Computed values

Task: estimate the r2SCAN result for IrSrBN in P4/nmm.
Answer: calculated band gap including spin-orbit coupling 0.00 eV

Task: estimate the r2SCAN result for AuPtLa2 in Amm2.
Answer: calculated band gap including spin-orbit coupling 0.00 eV

Task: estimate the r2SCAN result for AlPt6Ba2As in R-3m.
Answer: calculated band gap including spin-orbit coupling 0.00 eV

Experiment gives GaP0.5As0.5 (alloy, F-43m) a band gap of 2.05 eV.
Q: What does dielectric-dependent hybrid r2SCAN give for Ga2AsP in P-4m2?
A: The calculated bandgap including spin-orbit coupling is 1.87 eV.

Q: What does HSE06 give for AuPdTe3 in P2_1/m?
A: The calculated band gap including spin-orbit coupling is 0.00 eV.

Task: estimate the r2SCAN result for Pt4La2Ge3Si in P-4m2.
Answer: calculated band gap including spin-orbit coupling 0.00 eV

Q: What does r2SCAN give for Au3Pd2Np in Imm2?
A: The calculated band gap including spin-orbit coupling is 0.00 eV.

Task: estimate the r2SCAN result for Ru6TaY5 in Immm.
Answer: calculated band gap including spin-orbit coupling 0.00 eV

Q: What does r2SCAN give for IrCoCaB2 in I-4m2?
A: The calculated band gap including spin-orbit coupling is 0.00 eV.